First-principles data

| compound | space group | case | method | remark | highest-frequency Γ mode without LO–TO splitting [cm^-1] |
|---|---|---|---|---|---|
| Cd1 Pb5 Se6 | C2/m, monoclinic | - | PBEsol | without LO-TO splitting | 149 |
| TaNi2Si2 | I4/mmm | - | HISS | without LO-TO splitting | 576 |
| Na1 O2 Tb1 | I4<sub>1</sub>/amd, tetragonal | biaxial ε<sub>∥</sub> = -1%, (001) plane | r2SCAN | without LO-TO splitting | 406 |
| Ag1 In3 Sb2 Te2 | P-4m2, tetragonal | - | r²SCAN+rVV10 | without LO-TO splitting | 184 |